Computed values

r2SCAN meta-GGA predicts that AuCaCu [P6̄m2, #187] has a Ca 3d PDOS at EF (states/eV/Ca atom) of 0.28, a Cu 3d PDOS at EF (states/eV/Cu atom) of 0.067 and an Au 5d PDOS at EF (states/eV/Au atom) of 0.048. r2SCAN meta-GGA gives SrPdZn3 [Cmcm] a Sr 4d PDOS at EF (states/eV/Sr atom) of 0.57, a Pd 4d PDOS at EF (states/eV/Pd atom) of 0.14 and a Zn 3d PDOS at EF (states/eV/Zn atom) of 0.007. r2SCAN meta-GGA gives B₄CoNb [P6/mmm, #191] a Nb 4d PDOS at EF (states/eV/Nb atom) of 0.35, a Co 3d PDOS at EF (states/eV/Co atom) of 0.59 and a B 2p PDOS at EF (states/eV/B atom) of 0.080. r2SCAN meta-GGA predicts that ordered ZnGa₂.₂₅Al₂.₇₅ [Cmmm, #65] has a Zn 3d PDOS at EF (states/eV/Zn atom) of 0.015, a Ga 4s PDOS at EF (states/eV/Ga atom) of 0.099, a Ga 4p PDOS at EF (states/eV/Ga atom) of 0.26 and an Al 3p PDOS at EF (states/eV/Al atom) of 0.22. r2SCAN meta-GGA gives GaSnV [Pnma, #62] a V 3d PDOS at EF (states/eV/V atom) of 0.61, a Ga 4s PDOS at EF (states/eV/Ga atom) of 0.019, a Ga 4p PDOS at EF (states/eV/Ga atom) of 0.17, a Sn 5s PDOS at EF (states/eV/Sn atom) of 0.042 and a Sn 5p PDOS at EF (states/eV/Sn atom) of 0.26. r2SCAN meta-GGA gives Pd₆SiZn₅ [Immm, #71] a Pd 4d PDOS at EF (states/eV/Pd atom) of 0.26, a Zn 3d PDOS at EF (states/eV/Zn atom) of 0.007 and a Si 3p PDOS at EF (states/eV/Si atom) of 0.63. r²SCAN+rVV10 predicts that Cl₂Cs₆Pt [Pnnm, #58] has a Pt 5d PDOS at EF (states/eV/Pt atom) of 0.010 and a Cl 3p PDOS at EF (states/eV/Cl atom) of 0.010. r2SCAN meta-GGA predicts that Ag₄CaIn₂Mg [R3̄m, #166] has a Ca 3d PDOS at EF (states/eV/Ca atom) of 0.47, an Ag 4d PDOS at EF (states/eV/Ag atom) of 0.046, an In 5s PDOS at EF (states/eV/In atom) of 0.050 and an In 5p PDOS at EF (states/eV/In atom) of 0.65. r2SCAN meta-GGA gives CSc₈Se₃Te₃ [R3̄m, #166] a Sc 3d PDOS at EF (states/eV/Sc atom) of 0.86, a C 2p PDOS at EF (states/eV/C atom) of 0.015, a Te 5s PDOS at EF (states/eV/Te atom) of 0.005, a Te 5p PDOS at EF (states/eV/Te atom) of 0.046 and a Se 4p PDOS at EF (states/eV/Se atom) of 0.036. r2SCAN meta-GGA gives La2Ir2In [P4/mbm] a La 5d PDOS at EF (states/eV/La atom) of 0.37, a La 4f PDOS at EF (states/eV/La atom) of 0.053, an Ir 5d PDOS at EF (states/eV/Ir atom) of 0.38, an In 5s PDOS at EF (states/eV/In atom) of 0.061 and an In 5p PDOS at EF (states/eV/In atom) of 0.33. r2SCAN meta-GGA predicts that Cu₃Ga₂Ni₄ [P3̄m1, #164] has a Ni 3d PDOS at EF (states/eV/Ni atom) of 0.37, a Cu 3d PDOS at EF (states/eV/Cu atom) of 0.091, a Ga 4s PDOS at EF (states/eV/Ga atom) of 0.034 and a Ga 4p PDOS at EF (states/eV/Ga atom) of 0.23. r2SCAN meta-GGA predicts that NbScZn₁₇ [R3m, #160] has a Sc 3d PDOS at EF (states/eV/Sc atom) of 0.91, a Nb 4d PDOS at EF (states/eV/Nb atom) of 1.49 and a Zn 3d PDOS at EF (states/eV/Zn atom) of 0.006. r2SCAN meta-GGA gives LaMgPt2P2 [P-3m1] a La 5d PDOS at EF (states/eV/La atom) of 0.17, a La 4f PDOS at EF (states/eV/La atom) of 0.042, a Pt 5d PDOS at EF (states/eV/Pt atom) of 0.18 and a P 3p PDOS at EF (states/eV/P atom) of 0.22. r2SCAN meta-GGA gives La₂Rh₂Si [C2/c, #15] a La 5d PDOS at EF (states/eV/La atom) of 0.73, a La 4f PDOS at EF (states/eV/La atom) of 0.081, a Rh 4d PDOS at EF (states/eV/Rh atom) of 0.36 and a Si 3p PDOS at EF (states/eV/Si atom) of 0.47. r2SCAN meta-GGA gives CaGa₆Y₂ [P6/mmm, #191] a Ca 3d PDOS at EF (states/eV/Ca atom) of 0.37, an Y 4d PDOS at EF (states/eV/Y atom) of 0.72, a Ga 4s PDOS at EF (states/eV/Ga atom) of 0.019 and a Ga 4p PDOS at EF (states/eV/Ga atom) of 0.22. r²SCAN+rVV10 predicts that HgTe [F4̄3m, #216] has a Hg 5d PDOS at EF (states/eV/Hg atom) of 0.001, a Te 5s PDOS at EF (states/eV/Te atom) of 0.00 and a Te 5p PDOS at EF (states/eV/Te atom) of 0.008.